DFT results

## LaRu$_{4}$B$_{4}$ (P4$_{2}$/n, #86)
r2SCAN meta-GGA results
La 5d partial density of states at the Fermi level per eV per La atom: 0.33
La 4f partial density of states at the Fermi level per eV per La atom: 0.15
Ru 4d partial density of states at the Fermi level per eV per Ru atom: 1.18
B 2p partial density of states at the Fermi level per eV per B atom: 0.22